1. calcium copper titanium oxide (CaCu3Ti4O12) (space group Im-3): r2SCAN meta-GGA total magnetic moment per atom 0.00 μB/atom
2. potassium sodium manganese oxide (KNaMnO2) (space group C2/m), temperature: 300: Boltzmann equation in r2SCAN+U mean phonon Γ/ω at room temperature (r2SCAN+U BTE) 2.83 %, coherence fraction κ_C/κ_L at room temperature (r2SCAN+U, BTE) 6.79 %
3. LaMgON (space group Pmc21): r2SCAN meta-GGA hull distance 147 meV atom⁻¹, cohesive energy per atom 5.42 eV per atom, mass per unit volume 4.89 g/cc
4. cubic Li2AgSb (100) on top of tetragonal SnO2 (110), coincidence cell 2: r2SCAN+rVV10 work per unit area to separate the interface into two free surfaces 1.68 J/m², minimum distance across the interface d_min 1.88 Å, interface dipole (ID) -2.94 eV
5. Ca2Al2O5 (space group Ima2): r2SCAN meta-GGA high-frequency dielectric constant 3.21, lowest optical phonon frequency ω_opt(Γ) 161 cm⁻¹, wavenumber of the highest vibrational mode at the Brillouin zone center with TO–LO splitting 901 cm⁻¹
6. bismuth iridium oxide (Bi2IrO6) (space group Pc): r2SCAN meta-GGA mean on-site interatomic force constant (IFC) for Bi 171 N/m, mean on-site interatomic force constant (IFC) for Ir 563 N/m, mean on-site interatomic force constant (IFC) for O 170 N/m
7. Na2CuTiO4 (space group C2/c): r2SCAN+U bulk modulus B_0 116 GPa
8. cesium silver mercury fluoride (CsAg2Hg2F7) (space group I4/mmm): r2SCAN meta-GGA L* value 37, CIELAB a* (+ red, − green) 1, CIELAB yellow-blue coordinate b* -2, CIELAB chroma 2
9. NbRuCoAl intermetallic (space group P4mm): r2SCAN meta-GGA (remark: not the ground state) a 3.055 Å, lattice constant c 17.92 Å
10. Y2Cu4Ga3Si (space group P-4m2): r2SCAN meta-GGA L* value 77, CIELAB a* (+ red, − green) 4, CIELAB yellow-blue coordinate b* 3, CIELAB chroma 5
11. BaSr2Bi2 intermetallic (space group P-3m1): HSE06 + spin-orbit coupling S (undoped, 600 K) -494 uV/K, S (undoped, 900 K) -376 uV/K
12. tetragonal HfSiS (001) on top of cubic ScPtSb (110): r2SCAN+rVV10 minimum distance across the interface d_min 2.50 Å, interface dipole (ID) 0.580 eV
13. NiPtGeO5 (space group P21/c): r2SCAN+U (remark: the magnetic order is undecided) site magnetic moment (max.) 1.66 μB, μ_0M 0.29 T, lowest energy among non-FM spin configurations, referenced to FM 0.0 meV per magnetic atom
14. titanium palladium gallium nitride (Ti6PdGaN2) (space group Fm-3m): r2SCAN meta-GGA volume 13.7 Å3/atom
15. zirconium vanadium ruthenium boride (Zr2VRu5B2) (space group P4/mbm): r2SCAN meta-GGA reflectance at 450 nm 58 %, reflectance at 550 nm 56 %, reflectance at 633 nm 58 %, reflectance at 650 nm 58 %
16. TaMn2Pt3 intermetallic (space group P4/mmm): r2SCAN meta-GGA average QTAIM atomic volume of Ta 13.1 Å^3, average QTAIM atomic volume of Mn 10.5 Å^3, average QTAIM atomic volume of Pt 19.1 Å^3
17. Sr4AsBr5 (space group C2/m): r2SCAN+rVV10 electron effective mass along [010] 0.30 m_0, electron effective mass along the c axis 0.41 m_0, electron effective mass m* parallel to the reciprocal axis a* 11 m_0
18. C2H9B3Cl2N4 (space group P-1): r2SCAN+rVV10 H–N nearest-neighbor distance 1.01 Å, C–H nearest-neighbor distance 1.09 Å, B–N nearest-neighbor distance 1.40 Å, B–Cl nearest-neighbor distance 1.79 Å
19. copper oxide (Cu2O3) (space group Ia-3): r2SCAN meta-GGA average QTAIM atomic volume of Cu 8.2 Å^3, average QTAIM atomic volume of O 10.8 Å^3
20. MoNi2Pd5 intermetallic (space group Pbam): r2SCAN meta-GGA average net Bader charge per Mo atom 1.02 e, average net Bader charge per Ni atom 0.11 e, average net Bader charge per Pd atom -0.25 e
21. rhombohedral Bi (space group R-3m), As substituting for Bi, 1 in 32: r2SCAN meta-GGA a 4.512 Å, lattice constant c 12.38 Å, average distance from the dopant site to its 6 nearest neighbors 3.242 Å, change in average atomic volume -1.070 %
22. BaSrCdSb2 (space group Cmc21): HSE06 hybrid DFT theoretical bandgap energy 0.93 eV
23. strontium rhodium boride (Sr2Rh5B4) (space group Fmmm), (111) surface plane, a half-occupied layer of Rh termination above Sr: r2SCAN meta-GGA surface energy σ 1.69 J/m²
24. magnesium carbide (MgC2) (space group P42/mnm), substitutional iridium impurity at the magnesium site, substituted fraction x = 1/16: MACE-MPA-0 (machine-learned potential) substitutional energy 2.64 eV